Simulation summary

GaSBr [Pmn21]
functional: r²SCAN+rVV10
electron mass (along a): 0.25 m_e
electron mass (along c): 0.47 m_e
electron mass (along b): 0.56 m_e